{"compound": "MgTe2Zn", "space_group": "P-4m2", "method": "HSE", "formation energy [eV/atom]": -0.82}
{"compound": "Ag3La4Zn", "space_group": "P4/mmm", "system": "under 8 GPa pressure", "method": "PET-OMAD-S (machine-learned potential)", "remark": "doubtful: it relaxed to a cell whose proportions differ from the given one's by over 8%", "softest optical mode frequency at q = 0 (negative if unstable) [cm^-1]": 43.44}
{"compound": "CuInMn4Se8", "space_group": "F-43m", "method": "r²SCAN", "average Cu Bader charge [e]": 0.50, "average Mn Bader charge [e]": 1.20, "average In Bader charge [e]": 1.14, "average Se Bader charge [e]": -0.81}
{"compound": "Be6N4OSr", "space_group": "C2/c", "method": "r²SCAN", "magnitude of the O quadrupole coupling constant [MHz]": 1.50, "highest O NQR frequency [MHz]": 0.414}